{"formula": "cubic indium nitride", "case": "missing indium atom (v_In)", "xc": "r2SCAN with HSE06 band edges", "remark": "further charges may be stable", "number of unpaired spins in charge state +2": 1}
{"formula": "Ba2BN2F", "sg": "Pnma", "case": "missing fluorine atom (v_F)", "xc": "r2SCAN with HSE06 band edges", "number of unpaired spins in charge state +1": 0.00, "number of unpaired spins in charge state 0": 1, "number of unpaired spins in charge state -1": 0.00}
{"formula": "Tm4O4(BO3)Cl", "sg": "P21/c", "case": "Cl vacancy", "xc": "r2SCAN with HSE06 band edges", "remark": "further charges may be stable", "number of unpaired spins in charge state +1": 0.00, "number of unpaired spins in charge state 0": 1, "number of unpaired spins in charge state -1": 0.00}
{"formula": "hexagonal strontium aluminate", "sg": "P63", "case": "substitutional magnesium impurity at the aluminum site (Mg_Al), 6c site (0.02, 0.34, 0.7)", "xc": "r2SCAN with HSE06 band edges", "number of unpaired spins in charge state +1": 0.00, "number of unpaired spins in charge state 0": 1, "number of unpaired spins in charge state -1": 0.00}
{"formula": "huanzalaite (magnesium tungstate)", "case": "substitutional chlorine impurity at the oxygen site (Cl_O), Wyckoff position 4g (0.28, 0.39, 0.06)", "xc": "r2SCAN with HSE06 band edges", "remark": "further charges may be stable", "number of unpaired spins in charge state +1": 0.00, "number of unpaired spins in charge state 0": 1}
{"formula": "Ba6SnNb4O18", "sg": "R-3m", "case": "substitutional nitrogen impurity at the oxygen site (N_O), Wyck. 18h, x/a = 0.16, y/b = 0.84, z/c = 0.69", "xc": "r2SCAN with HSE06 band edges", "number of unpaired spins in charge state +2": 1, "number of unpaired spins in charge state 0": 1, "number of unpaired spins in charge state -1": 0.00}
{"formula": "BiGaIr2S6", "sg": "P21/m", "case": "Ga vacancy", "xc": "r2SCAN with HSE06 band edges", "remark": "further charges may be stable", "number of unpaired spins in charge state 0": 1, "number of unpaired spins in charge state -2": 1, "number of unpaired spins in charge state -3": 0.00}
{"formula": "rock-salt rubidium hydride", "sg": "Fm-3m", "case": "substitutional barium impurity at the rubidium site (Ba_Rb)", "xc": "r2SCAN+rVV10 with HSE06 band edges", "remark": "further charges may be stable", "number of unpaired spins in charge state +1": 0.00, "number of unpaired spins in charge state 0": 1}
{"formula": "AgAuIn2O4", "sg": "P-6m2", "case": "oxygen self-interstitial (O_i)", "xc": "r2SCAN with HSE06 band edges", "remark": "further charges may be stable", "number of unpaired spins in charge state 0": 0.00, "number of unpaired spins in charge state -1": 1}
{"formula": "Cs(NH3)NH2", "sg": "Pnma", "case": "missing cesium atom (v_Cs)", "xc": "r2SCAN with HSE06 band edges", "remark": "further charges may be stable", "number of unpaired spins in charge state 0": 1, "number of unpaired spins in charge state -1": 0.00}
{"formula": "ordered Sr0.2Ca0.8O", "sg": "C2/m", "case": "substitutional lanthanum impurity at the calcium site (La_Ca), 4i Wyckoff site with reduced coordinates (0.4, 0, 0.6)", "xc": "r2SCAN with HSE06 band edges", "remark": "further charges may be stable", "number of unpaired spins in charge state +1": 0.00, "number of unpaired spins in charge state 0": 1}
{"formula": "lithium tetrafluoroaurate (LiAuF4)", "sg": "C2/c", "case": "interstitial copper (Cu_i)", "xc": "r2SCAN with HSE06 band edges", "number of unpaired spins in charge state +2": 1, "number of unpaired spins in charge state +1": 0.00, "number of unpaired spins in charge state 0": 1, "number of unpaired spins in charge state -1": 2}
{"formula": "MgCdSi2P4", "sg": "I-4", "case": "O on P's site", "xc": "r2SCAN with HSE06 band edges", "number of unpaired spins in charge state +1": 0.00, "number of unpaired spins in charge state 0": 1, "number of unpaired spins in charge state -1": 0.00}
{"formula": "CdZnS2", "sg": "Pna21", "case": "N on S's site, site 4a at 0.07 0.61 0.64", "xc": "r2SCAN with HSE06 band edges", "remark": "further charges may be stable", "number of unpaired spins in charge state +2": 1, "number of unpaired spins in charge state 0": 1, "number of unpaired spins in charge state -1": 0.00}
{"formula": "BaSi7N10", "sg": "Pc", "case": "substitutional manganese impurity at the silicon site (Mn_Si), site 2a: 0.42 0.03 0.34", "xc": "r2SCAN with HSE06 band edges", "remark": "further charges may be stable", "number of unpaired spins in charge state +1": 2, "number of unpaired spins in charge state 0": 3, "number of unpaired spins in charge state -1": 4, "number of unpaired spins in charge state -2": 5}
{"formula": "cubic hafnium pyrovanadate", "sg": "Pa-3", "case": "substitutional chlorine impurity at the oxygen site (Cl_O), Wyckoff position 24d at (0.06, 0.7, 0.41)", "xc": "r2SCAN with HSE06 band edges", "remark": "further charges may be stable", "number of unpaired spins in charge state +1": 0.00, "number of unpaired spins in charge state 0": 1}
{"formula": "ordered In0.25Al0.75P", "sg": "P-43m", "case": "missing aluminum atom (v_Al)", "xc": "r2SCAN with HSE06 band edges", "number of unpaired spins in charge state +3": 0.00, "number of unpaired spins in charge state +1": 0.00, "number of unpaired spins in charge state -1": 2, "number of unpaired spins in charge state -2": 1, "number of unpaired spins in charge state -3": 0.00}
{"formula": "Ca2HfO4", "sg": "Pbam", "case": "missing oxygen atom (v_O), Wyckoff position 4g (0.23, 0.04, 0)", "xc": "r2SCAN with HSE06 band edges", "remark": "further charges may be stable", "number of unpaired spins in charge state +2": 0.00, "number of unpaired spins in charge state +1": 1, "number of unpaired spins in charge state 0": 0.00}
{"formula": "α-pentalithium aluminate", "case": "missing oxygen atom (v_O), 8c site (0.23, 0.24, 0.75)", "xc": "r2SCAN with HSE06 band edges", "remark": "further charges may be stable", "number of unpaired spins in charge state +2": 0.00, "number of unpaired spins in charge state +1": 1, "number of unpaired spins in charge state 0": 0.00}
{"formula": "Lu2WO6", "sg": "P212121", "case": "substitutional chlorine impurity at the oxygen site (Cl_O), site 4a: 0.18 0.64 0.82", "xc": "r2SCAN with HSE06 band edges", "number of unpaired spins in charge state +1": 0.00, "number of unpaired spins in charge state 0": 1}
{"formula": "monoclinic lanthanum oxyorthosilicate", "case": "missing silicon atom (v_Si)", "xc": "r2SCAN with HSE06 band edges", "remark": "further charges may be stable", "number of unpaired spins in charge state +3": 1, "number of unpaired spins in charge state +2": 0.00, "number of unpaired spins in charge state 0": 0.00, "number of unpaired spins in charge state -2": 0.00, "number of unpaired spins in charge state -3": 1, "number of unpaired spins in charge state -4": 0.00}
{"formula": "CuAu-I ordered InGaAs2", "sg": "P-4m2", "case": "interstitial As", "xc": "r2SCAN+rVV10 with HSE06 band edges", "number of unpaired spins in charge state +1": 0.00, "number of unpaired spins in charge state 0": 1}
{"formula": "Ag2HfF6", "sg": "P-62m", "case": "Ta on Hf's site", "xc": "r2SCAN with HSE06 band edges", "remark": "further charges may be stable", "number of unpaired spins in charge state +1": 0.00, "number of unpaired spins in charge state 0": 1}
{"formula": "CaSi2O5", "sg": "P-1", "case": "Al on Si's site, site 1a at 0 0 0", "xc": "r2SCAN with HSE06 band edges", "remark": "further charges may be stable", "number of unpaired spins in charge state 0": 1, "number of unpaired spins in charge state -1": 0.00}